formula & symmetry & method & result \\
\hline
tetragonal Pt-Au-Al compound Pt₂AuAl & P4/nmm, #129 & r2SCAN meta-GGA & unit cell volume 122.5 Å³; number of formula units Z 2; volume per atom 15.31 Å³ \\
monoclinic La-Mg-Ag compound LaMg₃Ag₂ & C2/m, #12 & r2SCAN meta-GGA & unit cell volume 571.4 Å³; number of atoms in the cell 24 \\
tetragonal indium gallium telluride (InGaTe₅) & I4̄, #82 & r2SCAN+rVV10 & unit cell volume 461.4 Å³; number of formula units Z 2 \\
tetragonal cadmium monoxide & I4/m, #87 & PBEsol+D3 & unit cell volume (16 atoms) 306.3 Å³ \\